Calculated properties

| Crystal | Symmetry | Method | Result |
|---|---|---|---|
| CsRb5O2 | Amm2 | r2SCAN+rVV10 | E_above_hull 13 meV/atom; cohesive energy 2.18 eV per atom; crystallographic density Dx 2.31 g cm⁻³ |
| CsZnSbTe3 | Cmcm | r2SCAN+rVV10 | average Cs Bader charge 0.77 e; average Zn Bader charge 0.54 e; average Sb Bader charge 0.71 e; average Te Bader charge -0.67 e |
| Ba3Zn4 | Cmcm | r²SCAN | bare intraband plasma frequency ħω_p 2.41 eV; lowest unscreened intraband plasma energy over electric-field directions 2.16 eV; energy of the lowest plasmon mode 9.34 eV; plasmonic quality factor −ε1/ε2 at 633 nm 0.67; solar absorptivity of the opaque material 38 %; visible transmittance T_vis at a film thickness of 10 nm 38 % |
| Sr3(BO3)As | P63/mmc | r²SCAN | formation enthalpy -2.61 eV per atom |